DFT results

With r²SCAN, we obtain for A15 V3Si (space group Pm-3n) a mean local plus induced spin moment per V atom of 0.25 μ_B.
With r²SCAN, we obtain for niobium iron phosphide (Nb$_{4}$FeP) (space group P4/mcc, tetragonal) a mean local plus induced spin moment per Fe atom of 1.26 μ_B.